LDA predicts that Cu4CaBaSi4N2 [Cmmm] (remark: doubtful: it includes the strain energy of another functional's geometry) has an alloy formation enthalpy from the I4/mmm parent compounds CaCu2Si2N and BaCu2Si2N of 21.72 meV atom⁻¹.
r²SCAN predicts that SrBaSi [P4/nmm] has an absolute value of the nuclear quadrupole coupling constant of strontium of 0.400 MHz, a position of the highest-frequency peak in the strontium NQR spectrum of 0.067 MHz, a Si-site Vzz of 0.078 ×10²¹ V/m² and an asymmetry parameter of the electric field gradient at Si of 0.00.
HSE06 gives Ni2P [P-62m] a formation enthalpy of -0.54 eV atom⁻¹. In the lab, it shows a formation enthalpy of -44.17 kcal/mol (298 K).
r²SCAN gives Sc2SrF8 [C2/m] a Pugh's ratio B/G of 3.51, a longitudinal speed of sound of 5.97 km/s, a sound velocity vT (shear mode) of 2.71 km/s, an average sound speed v_avg of 3.06 km/s, a Debye characteristic temperature of 403 K and a minimal lattice thermal conductivity (k_min) of 1.2 W/(m·K).
LDA predicts that a (1 1 0) slab of MoTiN [I41md] (4.4 Å slab) has a work function Φ of 3.94 eV.
GGA-PBEsol gives WRuSiGe3 [Cm] a volume of 14.4 Å^3/atom.
r²SCAN predicts that Pt2RhLa [R-3m] has a density of states at the Fermi level with spin-orbit coupling of 0.62 per eV per atom and an E_coh (SOC) of 5.73 eV atom⁻¹.
r2SCAN+rVV10 gives TiNp2Rb2S6 [C2/m] a volume magnetization μ0M of 0.30 T and a spin polarisation P(EF) of 100 %.